- La2I5 in P21/m, monoclinic: r2SCAN+rVV10 and PBEsol εs 12.1
- C16H16O2 in P21/c, monoclinic: r2SCAN + SOC bandgap (r2SCAN, SOC included) 1.10 eV
- CaHfO3 in R3c, rhombohedral: HSE computed Eg (direct) 6.41 eV, computed fundamental gap including spin–orbit effects 6.34 eV
- Mo15Se19 in P63/m, neutral Mo vacancy, site 12i at 0.18 0.68 0.13, Mo-rich: r²SCAN ΔEf 2.10 eV
- LuYB2O6 in C2/m, monoclinic: r2SCAN0, of the electrons alone, at long wavelengths refractive index anisotropy (Δn) 0.016, refractive index 1.767
- glassy In2O3-ZnO-Al2O3 (molar ratio 44.2:45:10.9): r2SCAN+rVV10 (remark: a learned potential made the glass; this method failed its lab check; its conductivities tend to be low) κAF at 300 K 0.785 W m⁻¹ K⁻¹, thermal diffusivity α at 300 K 0.306 mm²/s
- NaErCl4 in P2/c, monoclinic, (1 0 0) surface plane, top layer half a layer of Na, then Cl: r2SCAN+rVV10 Na surface-atom displacement along the outward normal, referenced to the slab center -0.75 Å
- Ba4HfN4 in P-1, triclinic: r²SCAN hole effective mass along a direction 18° from [01−1] 0.95 m_0, hole effective mass along a direction 15° from [110] 0.99 m_0, hole effective mass along a direction 24° from [1−1−1] 4.0 m_0
- Ca2PtGaO6 in R-3, rhombohedral, at 8 GPa: r²SCAN lowest optical phonon frequency at Γ (imaginary shown as negative) 69.24 1/cm
- BaCu2In in R-3m, rhombohedral, Ga-on-In substitution (Ga_In), 1 in 8: HSE average DOS within approximately ±0.4 eV of the Fermi level 0.437 states/eV per atom
- MnCu2Al3 in P4/mmm, tetragonal: r²SCAN ΔEf -0.25 eV atom⁻¹
- Sr2Mn3(HPO4)2(PO4)2 in P21/c, monoclinic: r2SCAN+U shifted to the HSE06 gap direct absorption edge (α = 1 μm⁻¹) 6.29 eV, computed absorption threshold measured from the band-gap energy 1.05 eV, direct absorption edge (α = 10 μm⁻¹) 7.77 eV, direct optical absorption coefficient α at λ = 589 nm 0.00 per μm, limiting efficiency of a 0.5-micrometre-thick solar cell based on the direct absorption spectrum 0.0 %
- BaCuAl in Pnma, orthorhombic: r²SCAN 450 nm reflectance 56 %, 550 nm reflectance 56 %, 633 nm reflectance 60 %, 650 nm reflectance 60 %
- PtAu4Cu3 in Pmmm, orthorhombic: r2SCAN+SOC computed E_gap 0.00 eV
- Sr2PtSbO6 in C2/m: r²SCAN conduction-band effective mass 11.00 m_0
- Cu2WS4(001)/SrWO4(001): r2SCAN+rVV10 with HSE06 band edges band offset VBM(Cu2WS4) − VBM(SrWO4) 1.46 eV, band offset CBM(Cu2WS4) − CBM(SrWO4) -2.19 eV
- Pd5PtAl2 in Pbam: r²SCAN interband imaginary permittivity ε″ at 3 eV 14, interband imaginary permittivity ε″ at 5 eV 5.3
- AgIrAsO6 in P-31c: r²SCAN C11 279 GPa, C12 145 GPa, C13 49.4 GPa, C33 76.0 GPa, C44 12.9 GPa, C15 -5.0 GPa
- Ca2Co2BSi in Immm, orthorhombic: HISS lowest optical phonon frequency at Γ (imaginary shown as negative) 96.49 1/cm
- CeAl2AmO6 in Imm2: r2SCAN+U atomic volume 10.7 Å³ per atom
- C6H9GdO9 in P21, monoclinic: r2SCAN+rVV10 ΔEf -1.12 eV atom⁻¹
- cinnabar-type HgSe in P3221: r2SCAN+rVV10 and r2SCAN (remark: signs depend on the cell's orientation) piezoelectric strain tensor component d11 29.0 pC/N, piezoelectric strain tensor component d14 -53.3 pC/N
- MgPd7Si2 in I4/mmm: r²SCAN (ρλ)_max (worst transport axis) 20.3 ×10⁻¹⁶ Ω m²
- Ti2Co3 in I4/mmm, tetragonal: r²SCAN volume scaling exponent of the magnetic moment 1.47, bulk modulus B 160 GPa